Computed values

Q: What does r²SCAN+D3(BJ) give for tetragonal NaAlVO4 (No. 82)?
A: The cell volume V is 198.2 Å³ and the number of atoms in the cell is 14.

Task: estimate the r²SCAN+rVV10 result for HfPt2Se5Te (Cm).
Answer: cell volume V (18 atoms) 438.8 Å³